{"compound": "tetragonal K6Au4BrCl", "space_group": "I4/mmm, tetragonal", "method": "DFT-PBEsol", "cell volume [Å³]": 693.7, "number of formula units Z": 2}
{"compound": "hexagonal WPtMo2S8", "space_group": "P-6m2, hexagonal", "method": "rVV10", "conventional cell volume (12 atoms) [Å³]": 227.1, "volume per atom [Å³]": 18.93}
{"compound": "orthorhombic HfVTi2N4", "space_group": "Pmm2, orthorhombic", "method": "optB86b-vdW", "cell volume V [Å³]": 78.50, "number of formula units Z": 1}
{"compound": "tetragonal Cd2SeTe", "space_group": "P-4m2, tetragonal", "method": "WC", "unit cell volume [Å³]": 123.5, "number of formula units Z": 1}
{"compound": "monoclinic Mo2As3P", "space_group": "Cm, monoclinic", "method": "DFT-r2SCAN", "volume of the unit cell [Å³]": 195.8, "number of atoms in the cell": 12}
{"compound": "TlAuCl4", "space_group": "C2/c", "method": "optB86b-vdW", "unit cell volume [Å³]": 660.5, "number of atoms in the cell": 24}
{"compound": "tetragonal Hf2TiRh", "space_group": "P4/mmm, tetragonal", "method": "DFT-r2SCAN", "cell volume V [Å³]": 73.22, "number of atoms in the cell": 4}
{"compound": "Pd4Se3S5", "space_group": "R3", "method": "DFT-PBEsol", "unit cell volume (hexagonal axes) [Å³]": 640.3, "number of formula units Z": 3}
{"compound": "rhombohedral In5GaAlN7", "space_group": "R3m, rhombohedral", "method": "PET-MAD-S 1.6 (machine-learned potential)", "volume of the conventional unit cell (hexagonal axes) [Å³]": 483.2, "number of atoms in the cell": 42}
{"compound": "tetragonal CsIr2GeSb", "space_group": "I4mm, tetragonal", "method": "DFT-r2SCAN", "cell volume V (Z = 2) [Å³]": 266.8}
{"compound": "monoclinic Al2SSe2", "space_group": "Cc, monoclinic", "method": "DFT (LDA)", "volume of the conventional unit cell (20 atoms) [Å³]": 456.0}
{"compound": "monoclinic Fe7Ni3", "space_group": "C2/m, monoclinic", "method": "DFT-r2SCAN", "conventional cell volume (Z = 2) [Å³]": 230.4}